G0W0@r2SCAN gives mercury oxide (HgO) (Pm3̄m) a G0W0 band narrowing at the Fermi level (r2SCAN starting point) of -2 %, a G0W0 occupied bandwidth (r2SCAN starting point) of 8.44 eV and a quasiparticle residue ZF at the Fermi surface in G₀W₀ starting from r2SCAN of 0.609.